{"compound": "tetragonal IrAgCu2", "space_group": "#119", "method": "MACE-MPA-0 (machine-learned potential)", "C11 [GPa]": 150.0, "C12 [GPa]": 163.3, "C13 [GPa]": 125.4, "C33 [GPa]": 201.9, "C44 [GPa]": 57.91}
{"compound": "hexagonal zirconium monotelluride (ZrTe)", "space_group": "#187", "method": "r²SCAN+rVV10", "volumetric mass density [g/cm³]": 7.57, "energy relative to the most stable decomposition products [meV per atom]": -52, "cohesion energy [eV per atom]": 5.32, "DOS at the Fermi level [per eV per atom]": 0.12}